Co1 Pd2 (space group Immm) / r2SCAN / entropy of lattice vibrations at 50 K 9.0 J/(mol K) / entropy of lattice vibrations at 100 K 33.9 J/(mol K) / entropy of lattice vibrations at 200 K 75.3 J/(mol K) / entropy of lattice vibrations at 298 K 102.9 J/(mol K) / entropy of lattice vibrations at 600 K 153.6 J/(mol K) / entropy of lattice vibrations at 1000 K 191.7 J/(mol K)